Boltzmann equation in PET-MAD, on a structure that the potential relaxed and DFT didn't gives ZnHgMg2S4 (space group I-42m) (temperature: 300) an off-diagonal share of the lattice thermal conductivity at room temperature in an MLIP-based BTE calculation of 3.43 %, a relative contribution of four-phonon processes to the scattering of heat-carrying modes at room temperature, from the Boltzmann transport equation with a machine-learned potential of 18.9 %, a phonon MFP at 50% of cumulative κL at room temperature from the Boltzmann transport equation with an MLIP of 41.3 nm, a κph(300 K) along a from Boltzmann transport with a machine-learned force field of 4.65 W m-1 K-1, a lattice thermal conductivity κb at room temperature from BTE calculations with an ML potential of 4.65 W m-1 K-1 and a lattice thermal conductivity κL in the c direction at room temperature from the phonon BTE with a machine learning interatomic potential of 3.05 W m-1 K-1. Boltzmann equation in PET-MAD, on a structure that the potential relaxed and DFT didn't gives PdMgO3 (space group R-3) (temperature: 300) an off-diagonal share of the lattice thermal conductivity at room temperature in an MLIP-based BTE calculation of 1.17 %, a relative contribution of four-phonon processes to the scattering of heat-carrying modes at room temperature, from the Boltzmann transport equation with a machine-learned potential of 4.5 %, a phonon MFP at 50% of cumulative κL at room temperature from the Boltzmann transport equation with an MLIP of 69.6 nm, a κph(300 K) along a from Boltzmann transport with a machine-learned force field of 22.40 W m-1 K-1, a lattice thermal conductivity κb at room temperature from BTE calculations with an ML potential of 22.40 W m-1 K-1 and a lattice thermal conductivity κL in the c direction at room temperature from the phonon BTE with a machine learning interatomic potential of 16.03 W m-1 K-1. Boltzmann equation in PET-MAD, on a structure that the potential relaxed and DFT didn't predicts that LaAcAs2 (space group R-3m) (temperature: 300) has an off-diagonal share of the lattice thermal conductivity at room temperature in an MLIP-based BTE calculation of 0.46 %, a relative contribution of four-phonon processes to the scattering of heat-carrying modes at room temperature, from the Boltzmann transport equation with a machine-learned potential of 11.5 %, a phonon MFP at 50% of cumulative κL at room temperature from the Boltzmann transport equation with an MLIP of 37.9 nm, a κph(300 K) along a from Boltzmann transport with a machine-learned force field of 8.81 W m-1 K-1, a lattice thermal conductivity κb at room temperature from BTE calculations with an ML potential of 8.81 W m-1 K-1 and a lattice thermal conductivity κL in the c direction at room temperature from the phonon BTE with a machine learning interatomic potential of 8.04 W m-1 K-1. Boltzmann equation in PET-MAD, on a structure that the potential relaxed and DFT didn't gives TiLaSbO6 (space group P312) (temperature: 300) an off-diagonal share of the lattice thermal conductivity at room temperature in an MLIP-based BTE calculation of 4.69 %, a relative contribution of four-phonon processes to the scattering of heat-carrying modes at room temperature, from the Boltzmann transport equation with a machine-learned potential of 5.2 %, a phonon MFP at 50% of cumulative κL at room temperature from the Boltzmann transport equation with an MLIP of 23.7 nm, a κph(300 K) along a from Boltzmann transport with a machine-learned force field of 5.75 W m-1 K-1, a lattice thermal conductivity κb at room temperature from BTE calculations with an ML potential of 5.75 W m-1 K-1 and a lattice thermal conductivity κL in the c direction at room temperature from the phonon BTE with a machine learning interatomic potential of 4.81 W m-1 K-1. Boltzmann equation in PET-MAD, on a structure that the potential relaxed and DFT didn't gives VCu2LiS4 (space group P222) (temperature: 300) an off-diagonal share of the lattice thermal conductivity at room temperature in an MLIP-based BTE calculation of 2.57 %, a relative contribution of four-phonon processes to the scattering of heat-carrying modes at room temperature, from the Boltzmann transport equation with a machine-learned potential of 15.1 %, a phonon MFP at 50% of cumulative κL at room temperature from the Boltzmann transport equation with an MLIP of 32.4 nm, a κph(300 K) along a from Boltzmann transport with a machine-learned force field of 5.94 W m-1 K-1, a lattice thermal conductivity κb at room temperature from BTE calculations with an ML potential of 1.53 W m-1 K-1 and a lattice thermal conductivity κL in the c direction at room temperature from the phonon BTE with a machine learning interatomic potential of 7.83 W m-1 K-1.